{"formula": "Fe1 Si2 Ti8", "sg": "Immm", "xc": "r2SCAN", "average Bader charge of Ti [e]": 0.83, "average Bader charge of Fe [e]": -2.36, "average Bader charge of Si [e]": -2.15}
{"formula": "Sr2SnS3F2", "sg": "Pnma", "xc": "r2SCAN", "avg. on-site spring constant k of Sr [N/m]": 89, "avg. on-site spring constant k of Sn [N/m]": 239, "avg. on-site spring constant k of S [N/m]": 118, "avg. on-site spring constant k of F [N/m]": 67}
{"formula": "N2 O1 Si2", "sg": "Cmc21", "case": "H_i-P_Si associate", "xc": "HSE06", "remark": "some electrons of P_Si–H_i(-4) may be the host's own; P_Si–H_i(-4) may not be converged; the host may rearrange around P_Si–H_i(-4); some electrons of P_Si(-3) may be the host's own", "pair binding energy (energy released on pairing) for (P_Si–H_i)^{4-} from P_Si^{3-} + H_i^{1-} [eV]": -0.18}
{"formula": "As1 Ba1 Ca1 Mg1 Sb1", "sg": "Cmc21", "xc": "r2SCAN+rVV10 and r2SCAN", "electron Fröhlich coupling constant": 0.933, "stabilisation energy of the electron polaron [meV]": 21, "e⁻ polaron eff. mass [m₀]": 0.41, "hole Fröhlich parameter αh": 1.01, "E_bind of the hole polaron [meV]": 22, "m* (hole polaron) [m₀]": 0.50}
{"formula": "Si4GeC3", "sg": "P-43m", "case": "-0.8% biaxial strain in the (001) plane", "xc": "r2SCAN", "softest optical mode frequency at q = 0 (negative if unstable) [cm^-1]": 215.6}
{"formula": "Al3 Mo2 Ti4", "sg": "C2/m", "xc": "r2SCAN", "elastic constant C46 [GPa]": 14.8}
{"formula": "Ac1 Br1 Ge1 Mg1", "sg": "R-3m", "xc": "r2SCAN+rVV10", "E_form [eV atom⁻¹]": -1.2}
{"formula": "Al2 Ba2 O5", "sg": "P4/mmm", "xc": "PBEsol", "remark": "doubtful", "hole conductivity effective mass (directional harmonic mean) [m₀]": 0.992}